Simulation summary

At the r2SCAN meta-GGA level, SrBi₆S₄ [R3̄m] shows a formation energy from the elements of -0.60 eV/atom. At the PET-OMat-S (machine-learned potential) level, TaRhRu [P63/mmc] shows a bulk modulus B of 246 GPa. At the HSE06 hybrid DFT level, PdIn [R3̄m] shows an average volume per atom of 18.3 Å^3/atom. According to PBE0, a C atom occupying an O lattice site (C_{O}) in rutile tin dioxide [P4₂/mnm] (remark: C_O(+4) may not be converged; the host may rearrange around C_O(+4)) has a metastable (+5/+4) defect level above the top of the valence band of 1.31 eV. According to r2SCAN shifted to the HSE06 gap, Ac3ScRh2O9 [P-3m1] has a refractive index in the long-wavelength limit of 2.26, a high-frequency dielectric constant of 5.10, a refractive index at 589 nm of 2.32, a zero-frequency electronic birefringence Δn(0) of 0.002, a birefringence value (Δn) at λ = 589 nm of 0.002 and an Abbe number Vd of 26. According to r2SCAN + SOC, free holes in KAg₂SbS₄ [I4̄2m] (remark: The undoped crystal's own electrons and holes change the coefficient by 10 μV/K or more up to 10¹⁹ per cm³ at 900 K, and the second set's often at heavier doping and lower temperature too. Those values hang on the gap, and on giving electrons and holes the same relaxation time. r2SCAN usually makes a gap too narrow. HSE06 gives these bands a gap of 1.28 eV) has a Seebeck coefficient S at T = 300 K and doping concentration 1e+18 cm⁻³ of 426 μV/K, a Seebeck coefficient S at T = 300 K and doping concentration 1e+19 cm⁻³ of 234 μV/K, a Seebeck coefficient S at T = 300 K and doping concentration 1e+20 cm⁻³ of 82 μV/K and a Seebeck coefficient S at T = 300 K and doping concentration 1e+21 cm⁻³ of 52 μV/K. According to SevenNet-l3i5 (machine-learned potential), LaAuAs [I4₁md] has a wavenumber of the lowest-lying optical phonon at the Brillouin zone centre (negative if imaginary) of -40.41 1/cm. At the HSE06 hybrid DFT level, CuHg2GaSe4 [I-4] shows a calculated direct gap Eg^dir of 0.49 eV, a calculated Eg^SOC of 0.39 eV and a calculated smallest direct gap including spin–orbit coupling (SOC) of 0.39 eV. According to r2SCAN meta-GGA, BaZr2As2O [P4/mmm] has a Re εr at 633 nm wavelength of 5.7 and an optical dielectric constant (imaginary part, 633 nm) of 6.5. At the HSE06 hybrid DFT level, MgNiGeO₄ [Imma] shows a calculated direct gap Eg^dir of 3.62 eV. At the r2SCAN+rVV10 level, C₁₈H₁₂Cl₃OP [P1̄] shows a formation energy from the elements of -0.10 eV/atom. At the r2SCAN with HSE06 band edges level, a native Ho interstitial (Hoᵢ) in M-holmium tantalate shows a number of unpaired spins in the +3 charge state (4f electrons not counted) of 0.00, a number of unpaired spins in the +2 charge state (4f electrons not counted) of 1, a number of unpaired spins in the +1 charge state (4f electrons not counted) of 0.00, a number of unpaired spins in the 0 charge state (4f electrons not counted) of 1 and a number of unpaired spins in the -2 charge state (4f electrons not counted) of 1.